- rubidium lithium indium fluoride Rb2LiInF6 (Fm-3m, No. 225): DFT-r2SCAN density 4.59 g/cm³, energy above competing phases -24 meV/atom, cohesive energy 4.10 eV/atom